Computed values

Calculations on wurtzite GaN with r2SCAN yield a cell volume of 45.49 Å³ and a number of atoms in the cell of 4. With r2SCAN, we obtain for Heusler Ni2TiAl a cell volume (Z = 4) of 201.1 Å³ and a volume per atom of 12.57 Å³. Calculations on H5O2I in Cm, no. 8 with r²SCAN+rVV10 yield a cell volume of 205.1 Å³ and a number of atoms in the cell of 16. Calculations on Pb5Se4Te in I4/mmm, no. 139 with PET-OMat-S (machine-learned potential) yield a cell volume of 623.8 Å³, a number of formula units Z of 2 and a volume per atom of 31.19 Å³. With MACE-MPA-0 (machine-learned potential), we obtain for MgScPtSi in P63mc, no. 186 a cell volume of 139.7 Å³ and a number of formula units Z of 2. With r²SCAN+rVV10, we obtain for FeIn2Se3S in R-3m, no. 166 a cell volume (hexagonal axes) of 992.0 Å³ and a number of atoms in the cell of 42. With PET-OMat-S (machine-learned potential), we obtain for YMgAl in P-62m, no. 189 a cell volume (9 atoms) of 211.0 Å³. Calculations on In3GaN4 in P3m1, no. 156 with r2SCAN yield a cell volume of 116.7 Å³, a number of formula units Z of 1 and a volume per atom of 14.59 Å³.